| Formula | Symmetry | Case | Theory | Remark | Result |
|---|---|---|---|---|---|
| tetragonal Mo4N3 | I4/mmm, no. 139 | - | r²SCAN | - | average volume per atom 11.0 Å^3/atom |
| tetragonal La6ZnGe | I4/mmm, no. 139 | - | r²SCAN | - | Ge 4s electron count per atom (filled states) 1.3; EF-referenced center of mass of the occupied Ge 4s partial DOS -8.18 eV; Ge 4p electron count per atom (filled states) 2.8; EF-referenced center of mass of the occupied Ge 4p partial DOS -2.15 eV |
| cubic Y3SnB | Pm-3m, no. 221 | treated as non-magnetic | r²SCAN | - | E_f -0.60 eV atom⁻¹ |
| Li2CoSiO4 | Pna21 | at 600 K | r2SCAN+U | - | a-axis lattice thermal conductivity 4.5 W/(m K); κL along b 5.0 W/(m K); κL,c 5.9 W/(m K) |
| orthorhombic LuCu4Al | Cmmm, no. 65 | - | r²SCAN | - | Al 3p electron count per atom (filled states) 2.8; EF-referenced center of mass of the occupied Al 3p partial DOS -3.31 eV |
| Rh2ZrSn | I4/mmm | - | r²SCAN | - | Fermi-level DOS projected onto Rh 4d orbitals (per eV per Rh atom) 0.38; Fermi-level DOS projected onto Zr 4d orbitals (per eV per Zr atom) 0.29; Fermi-level DOS projected onto Sn 5s orbitals (per eV per Sn atom) 0.005; Fermi-level DOS projected onto Sn 5p orbitals (per eV per Sn atom) 0.22 |
| monoclinic strontium selenite (SrSeO3) | P21/m, no. 11 | chlorine substituting for oxygen, atomic position 2e: 0.83, 0.25, 0.89 | r2SCAN with HSE06 band edges | - | ZPL for capture of a valence-band hole (initial charge state 0) 2.96 eV; Franck–Condon relaxation energy on hole trapping by the 0 charge state 1.82 eV; ⟨ħω⟩ (h⁺ capture, initial q = 0) 35 meV; lower limit of the Huang-Rhys parameter for hole capture at q = 0 51.7; ΔEb (classical, nonradiative hole capture, q = 0) 0.18 eV; peak emission energy Eem for hole capture at charge 0 (if radiative) 1.14 eV |
| rhombohedral Co2FeGeO6 | R3, no. 146 | - | r2SCAN+U | - | density-of-states mass of conduction electrons 18 m_e; CB effective density of states at 300 K 1.9e+21 cm⁻³; energy distance to the next-lowest conduction band with the same spin orientation 0.08 eV; hole effective mass mp* 6.9 m_e; valence-band density-of-states effective mass 12 m_e; valence band effective density of states Nv at 300 K 1e+21 cm⁻³ |
| rhombohedral HgAl2Sb2O7 | R32, no. 155 | - | AFQMC on cohesion (with the RPA's size correction) | - | cohesive energy from auxiliary-field quantum Monte Carlo 4.65 eV atom⁻¹; proportion of the cohesion energy arising from correlation effects 42.2 % |
| Ta2NiTeSe4 | Cmcm | - | r2SCAN+rVV10 | - | EF-referenced center of mass of the occupied Te 5p partial DOS -3.71 eV; Se 4p electron count per atom (filled states) 4.4; EF-referenced center of mass of the occupied Se 4p partial DOS -3.53 eV |
| cubic Ra2ZnPuO6 | Fm-3m, no. 225 | - | r²SCAN | - | energy above the ground-state hull 0.0 meV atom⁻¹; cohesive energy 5.15 eV atom⁻¹; mass density 9.42 g/cm^3; ΔHf (incl. SOC) -2.729 eV atom⁻¹ |
| B1 neodymium antimonide | - | - | r2SCAN with spin–orbit coupling | The undoped crystal's own electrons and holes change the coefficient by 10 μV/K or more up to 10²¹ per cm³ at 300 K, up to 10²¹ at 600 K and up to 10²¹ at 900 K, and the second set's often at heavier doping and lower temperature too. Those values, of which some even have their sign reversed, hang on the overlap, and on giving electrons and holes the same relaxation time. r2SCAN can close a real gap. In the DFT code and without spin-orbit coupling, HSE06 gives these bands no gap | intrinsic carrier concentration at 300 K 3.9e+20 cm⁻³; intrinsic carrier concentration at 600 K 4.1e+20 cm⁻³; intrinsic carrier concentration at 900 K 4.4e+20 cm⁻³ |
| Na2BrCl | R-3m | - | r²SCAN | - | energy above the ground-state hull 6 meV atom⁻¹; cohesive energy 3.14 eV atom⁻¹; mass density 2.78 g/cm^3 |
| tetragonal Ga2TeS2 | I41md, no. 109 | hydrogen interstitial defect, in the growth regime where the defect forms most readily | r2SCAN+rVV10 with HSE06 band edges | - | E_f(q = +1, EF = E_VBM) 0.28 eV; E_f(q = -1, EF = E_VBM) 3.91 eV |
| monolayer WS2 supported on Cu(111) | - | - | r2SCAN+rVV10 | - | unrelaxed work of separation W_sep 0.857 J/m^2; interfacial separation d_int 2.395 Å; work function Φ of the contact 4.931 eV; vacuum level (VL) shift due to the added sheet -0.533 eV |
| orthorhombic Hg2Mg2STe3 | Pmmm, no. 47 | - | GAM | - | average volume per atom 28.3 Å^3/atom |
| tetragonal RuSi2 | P4/mmm, no. 123 | - | LDA | - | density of states N(E) averaged over approximately EF ± 0.4 eV 0.294 states/eV per atom |
| Zr3TiP2Se4 | Pm | - | rVV10 | - | min. optical phonon freq. at Γ (imag. as negative) 85.05 cm^-1 |
| monoclinic PdAu2Ga4 | C2/m, no. 12 | - | r²SCAN | - | R at λ = 450 nm 61 %; R at λ = 550 nm 64 %; R at λ = 633 nm 70 %; R at λ = 650 nm 70 % |
| orthorhombic Li3GaSiO5 | Pna21, no. 33 | - | r²SCAN | - | static dielectric constant ε0 6.2 |
| monoclinic KNaTl2Cl4 | P2/m, no. 10 | - | mBEEF | - | E_f -1.65 eV atom⁻¹ |
| hexagonal Ni2AgSn | P63/mmc, no. 194 | - | PBEsol+DMFT | - | largest screened d-shell local moment in the paramagnetic phase 0.085 Bohr magnetons; largest unscreened (instantaneous) d-shell local moment 0.962 Bohr magnetons; quasiparticle mass enhancement 1.397 |
| rhombohedral Sc3Ni8Pd | R3m, no. 160 | - | r2SCAN with spin–orbit coupling | - | spin contribution to the magnetization 0.13 T |
| orthorhombic Mo2Co5Rh | Amm2, no. 38 | - | r²SCAN | - | stiffness matrix element C11 427 GPa; stiffness matrix element C12 129 GPa; stiffness matrix element C13 121 GPa; stiffness matrix element C22 370 GPa; stiffness matrix element C23 184 GPa; stiffness matrix element C33 437 GPa |